Computed values

Q: What does r2SCAN give for K₂Na₆PdGa (P4/nmm)?
A: The intermediate principal plasma energy normalized to the largest is 1, the solar absorption efficiency of a flat surface is 14 %, the light transmittance τv of a layer of thickness 10 nm under daylight illumination is 77 %, the LSPR quality factor −ε′/ε″ (λ = 633 nm) is 4.27, the reflectance R at λ = 633 nm is 86 % and the reflectance difference between polarizations at 633 nm is 7 points.

Q: What does r2SCAN give for Li₂Cu₅Zn₅ (P3m1)?
A: The intermediate principal plasma energy normalized to the largest is 1, the solar absorption efficiency of a flat surface is 16 %, the light transmittance τv of a layer of thickness 10 nm under daylight illumination is 54 %, the LSPR quality factor −ε′/ε″ (λ = 532 nm) is 4.31, the reflectance R at λ = 532 nm is 88 % and the reflectance difference between polarizations at 532 nm is 2 points.

Task: estimate the r2SCAN+rVV10 result for NiRhGe (Pnma).
Answer: intermediate principal plasma energy normalized to the largest 0.85, solar absorption efficiency of a flat surface 46 %, light transmittance τv of a layer of thickness 10 nm under daylight illumination 26 %, LSPR quality factor −ε′/ε″ (λ = 633 nm) 0.00, reflectance R at λ = 633 nm 53 % and reflectance difference between polarizations at 633 nm 1 points

Task: estimate the r2SCAN result for Cr₂Mn₃Ga (P4/mmm).
Answer: intermediate principal plasma energy normalized to the largest 1, solar absorption efficiency of a flat surface 46 %, light transmittance τv of a layer of thickness 10 nm under daylight illumination 32 %, LSPR quality factor −ε′/ε″ (λ = 633 nm) 0.00, reflectance R at λ = 633 nm 48 % and reflectance difference between polarizations at 633 nm 5 points

Task: estimate the r2SCAN+rVV10 result for V₅Cr (Cmmm).
Answer: intermediate principal plasma energy normalized to the largest 0.86, solar absorption efficiency of a flat surface 37 %, light transmittance τv of a layer of thickness 10 nm under daylight illumination 18 %, LSPR quality factor −ε′/ε″ (λ = 633 nm) 0.00, reflectance R at λ = 633 nm 53 % and reflectance difference between polarizations at 633 nm 2 points

Task: estimate the r2SCAN+rVV10 result for In2BiTe (R-3m).
Answer: intermediate principal plasma energy normalized to the largest 0.98, solar absorption efficiency of a flat surface 36 %, light transmittance τv of a layer of thickness 10 nm under daylight illumination 14 %, LSPR quality factor −ε′/ε″ (λ = 1064 nm) 0.42, reflectance R at λ = 1064 nm 56 % and reflectance difference between polarizations at 1064 nm 16 points

Task: estimate the r2SCAN+rVV10 result for CoNi₂Pt₂ (C2/m).
Answer: intermediate principal plasma energy normalized to the largest 0.97, solar absorption efficiency of a flat surface 29 %, light transmittance τv of a layer of thickness 10 nm under daylight illumination 15 %, LSPR quality factor −ε′/ε″ (λ = 633 nm) 0.48, reflectance R at λ = 633 nm 69 % and reflectance difference between polarizations at 633 nm 4 points

Task: estimate the r2SCAN result for YRh₆P₄ (P6̄).
Answer: intermediate principal plasma energy normalized to the largest 0.52, solar absorption efficiency of a flat surface 49 %, light transmittance τv of a layer of thickness 10 nm under daylight illumination 20 %, LSPR quality factor −ε′/ε″ (λ = 633 nm) 0.00, reflectance R at λ = 633 nm 49 % and reflectance difference between polarizations at 633 nm 4 points

Task: estimate the r2SCAN result for Pa₂Fe₃Co (Pmna).
Answer: intermediate principal plasma energy normalized to the largest 0.98, solar absorption efficiency of a flat surface 37 %, light transmittance τv of a layer of thickness 10 nm under daylight illumination 12 %, LSPR quality factor −ε′/ε″ (λ = 633 nm) 0.00, reflectance R at λ = 633 nm 62 % and reflectance difference between polarizations at 633 nm 2 points

Q: What does r2SCAN+rVV10 give for Ta₃Se₂ (I4/mmm)?
A: The intermediate principal plasma energy normalized to the largest is 1, the solar absorption efficiency of a flat surface is 46 %, the light transmittance τv of a layer of thickness 10 nm under daylight illumination is 32 %, the LSPR quality factor −ε′/ε″ (λ = 633 nm) is 0.01, the reflectance R at λ = 633 nm is 53 % and the reflectance difference between polarizations at 633 nm is 17 points.